{"formula": "Sn2Cu2Pd", "sg": "P-6m2", "xc": "PET-MAD-S 1.6 (machine-learned potential)", "second-order elastic constant C44 [GPa]": 24.14, "ν_VRH": 0.352, "longitudinal sound velocity vl (polycrystalline) [km/s]": 4.101, "speed of sound (shear waves, polycrystal) [km/s]": 1.958, "Debye temperature from elastic constants [K]": 250.1}
{"formula": "Ru3Zr3Ge2B(21-31)", "sg": "P-62m", "xc": "DFT-r2SCAN", "surface energy σ [J/m2]": 2.20}
{"formula": "Pt3Ta", "sg": "Pmmn", "xc": "DFT-r2SCAN", "root-mean-square displacement of Ta along one axis at 0 K [Å]": 0.028, "root-mean-square displacement of Pt along one axis at 0 K [Å]": 0.028}
{"formula": "InNbTaC", "sg": "P-3m1", "xc": "DFT-HSE06", "heat of formation [eV/atom]": -0.55}
{"formula": "CuCaN", "sg": "P4_2/mmc", "xc": "DFT-r2SCAN", "dimensionless Fröhlich coupling strength for electrons": 0.284, "stabilisation energy of the electron polaron [meV]": 13, "polaronic electron mass [m₀]": 0.22, "average LO phonon energy [meV]": 47}
{"formula": "V2W3Mo4", "sg": "P-3m1", "xc": "DFT-r2SCAN", "distance between the nearest tungsten and molybdenum atoms [Å]": 2.69, "distance between the nearest vanadium and molybdenum atoms [Å]": 2.70}
{"formula": "Ga2Cr2S5", "sg": "P6_3/mmc", "xc": "r2SCAN+rVV10", "volume [Å³ per atom]": 19.4}
{"formula": "delafossite CuScO2", "sg": "R-3m", "case": "Cu migration by the interstitial mechanism, charge: 1, path: the easiest", "xc": "r2SCAN on a learned potential's paths", "diffusion barrier [eV]": 0.27}
{"formula": "Pd9FeCr2", "sg": "P4/mmm", "xc": "DFT-r2SCAN", "second-order elastic constant C11 [GPa]": 216, "second-order elastic constant C12 [GPa]": 150, "second-order elastic constant C13 [GPa]": 151, "second-order elastic constant C33 [GPa]": 216, "second-order elastic constant C44 [GPa]": 92.3, "second-order elastic constant C66 [GPa]": 92.4}
{"formula": "C impurity on the N site at the Pt(001)/GaN(0001) interface", "case": "1.42×10¹⁴ per cm²", "xc": "DFT-r2SCAN", "remark": "the cell has a built-in field; an idealized interface; this method failed its lab check on Si and Ge", "electron injection barrier at the contact [eV]": 1.54, "Schottky barrier height for holes [eV]": 0.81}
{"formula": "LaIr2–diamond(100) interface", "xc": "r2SCAN with HSE06 band edges", "remark": "this method failed its lab check", "n-type barrier height [eV]": 4.03, "p-type barrier height [eV]": 1.27}
{"formula": "HfMgO3", "sg": "R-3", "xc": "DFT-r2SCAN", "cohesive energy Ec including the spin-orbit interaction [eV/atom]": 6.66}
{"formula": "Ga2Se2Te", "sg": "I41md", "case": "+4.5% biaxial strain in the (100) plane", "xc": "DFT-r2SCAN", "energy relative to the unstrained structure [meV/atom]": 20.48, "half-trace of the in-plane stress tensor (compression negative) [GPa]": 2.354}
{"formula": "Ca5MnS6", "sg": "C2/m", "xc": "DFT-r2SCAN", "mean onsite force constant of the calcium atoms [N/m]": 94, "mean onsite force constant of the manganese atoms [N/m]": 38, "mean onsite force constant of the sulfur atoms [N/m]": 94}
{"formula": "AlIn5AsSb5", "sg": "Cm", "case": "neutral antimony vacancy (site 3 of 5), 36-atom cell, from the pure elements", "xc": "r2SCAN+SOC", "remark": "doubtful: it includes the strain energy of another functional's geometry", "E_f [eV]": 3.07}
{"formula": "epsilon-FeSi", "sg": "P213", "case": "-4.5% biaxial strain in the (110) plane, other dimensions held", "xc": "DFT-HSE06", "lowest photon energy hν with α ≥ 10 μm⁻¹ [eV]": 2.308, "reflectivity at 589 nm [%]": 38.58, "index of refraction at 589 nm": 4.248, "extinction coefficient k at 589 nm": 0.352, "index of refraction at 193 nm": 2.877, "extinction coefficient k at 193 nm": 1.846}
{"formula": "MgO", "sg": "P6_3/mmc", "xc": "DFT-r2SCAN", "modulus of rigidity [GPa]": 127, "E-modulus [GPa]": 303, "observed": "MgO (Fm-3m): shear modulus = 131 GPa, Young's modulus = 303.4 GPa (ceramic)"}
{"formula": "CrON", "sg": "C2/m", "xc": "DFT-r2SCAN", "shortest N–N distance [Å]": 1.33, "distance between the nearest chromium and oxygen atoms [Å]": 1.95}
{"formula": "TaTiS3", "sg": "P2_1/m", "xc": "DFT-r2SCAN", "bare conduction-electron plasma energy Ep [eV]": 2.52, "minimum unscreened plasma energy over polarizations [eV]": 2.18, "lowest plasmon energy [eV]": 21.65, "solar absorptance at zero transmittance [%]": 55, "daylight transmittance of a 10 nm film [%]": 48, "hyperbolic window width [eV]": 0.00}
{"formula": "Ge2SiS4", "sg": "P2_1/c", "case": "sulfur on the germanium site, site 4e at 0.03 0.17 0.28", "xc": "r2SCAN+rVV10 with HSE06 band edges", "(2+/0) level relative to the valence band maximum [eV]": 0.40, "(2+/0) level's depth below the conduction band minimum [eV]": 2.64, "(0/2-) level relative to the valence band maximum [eV]": 1.42, "(0/2-) level's depth below the conduction band minimum [eV]": 1.63}
{"formula": "Pbam Bi2Al4O9(010) on Pm-3m SrTiO3(110)", "xc": "r2SCAN+rVV10 with HSE06 band edges", "valence band offset Ev(film) − Ev(substrate) [eV]": -0.28, "conduction band offset Ec(film) − Ec(substrate) [eV]": 0.24}
{"formula": "Fe3Si", "sg": "I4/mmm", "xc": "DFT-r2SCAN", "net spin moment [Bohr magnetons per atom]": 1.85, "observed": "Fe3Si (D0_3, Fm-3m): saturation moment per atom = 1.15 μB (polycrystal, 300 K, MPMS magnetometry)"}
{"formula": "film of CuS(0001) on ZrN(100)", "xc": "r2SCAN+rVV10", "W_sep [J/m2]": 2.22, "closest atomic contact across the interface [Å]": 2.13, "contact potential difference (CPD) [eV]": 3.52}
{"formula": "Sn2Nb3HfC2", "sg": "P3m1", "xc": "DFT-r2SCAN", "color coordinate L*": 74, "a* coordinate in CIELAB color space": 3, "b* (CIELAB color)": 0.00, "C*": 3}